DFT results

r²SCAN+U run on trigonal Sr2LaFe3O9 (space group P-3c1) finished: density = 5.95 g/cm³, energy above competing phases = -2 meV/atom
PET-OMat-S (machine-learned potential) run on B20 cobalt monosilicide(001) slab (space group P2_13), t_film = 8.9 Å finished: surface energy = 1.90 J/m²
r²SCAN run on monoclinic Mn2SnSe4 (space group C2/m) finished: magnetic moment = 0.00 μB per atom
r²SCAN run on cubic perovskite SrNbO3 finished: density = 5.76 g/cm³, energy above competing phases = 4 meV/atom, cohesive energy = 6.44 eV/atom, states at Fermi level = 0.24 per eV per atom
HSE06 run on GaAlTe2 (space group Pna21) finished: computed band gap = 1.58 eV
r²SCAN run on hexagonal YZnGa (space group P6_3/mmc) finished: density = 6.17 g/cm³, energy above competing phases = 22 meV/atom, states at Fermi level = 0.356 per eV per atom
PBEsol run on hcp Fe (space group P63/mmc), (11-20) surface, 3.6 Å film (remark: doubtful) finished: work function = 4.59 eV; vs experiment: Fe (α, Im-3m): work function 4.5 eV (polycrystal, Richardson value with fitted prefactor, thermionic emission)
PET-OMAD-S (machine-learned potential) run on TaAl2 (space group P6/mmm) finished: elastic constant C44 = 70.22 GPa, Poisson's ratio (Hill average) = 0.319, longitudinal speed of sound in a polycrystal = 5.117 km/s, transverse speed of sound in a polycrystal = 2.636 km/s, elastic Debye temperature = 349.1 K
r²SCAN run on scheelite calcium tungstate finished: bulk modulus = 85 GPa; vs experiment: bulk modulus 78 GPa
a learned potential, on a structure that the potential relaxed and DFT didn't run on orthorhombic YScB3H (space group Cmcm) finished: volume by a learned potential, on a structure that it relaxed and DFT didn't = 10.89 Å³ per atom, formation energy by a learned potential, on a structure that it relaxed and DFT didn't = -0.728 eV per atom, energy above rivals by a learned potential, on a structure that it relaxed and DFT didn't = 72 meV per atom
r²SCAN run on TiVRu2 (space group Fm-3m) (remark: doubtful) finished: density of states within about 0.4 eV of the Fermi level = 0.850 states/eV per atom
r²SCAN run on monoclinic Mg2Ti3F15 (space group P2/m) finished: density = 2.64 g/cm³, energy above competing phases = 46 meV/atom, cohesive energy = 5.23 eV/atom, states at Fermi level = 0.14 per eV per atom